First-principles data

We ran G₀W₀@r2SCAN on monoclinic Hf₅O₉S (P2₁/c) and found that its theoretical G₀W₀ quasiparticle band gap is 3.61 eV. When hexagonal CsYO₂ (P6₃/mmc) is calculated with G₀W₀@r2SCAN, the theoretical G₀W₀ quasiparticle band gap is 4.96 eV.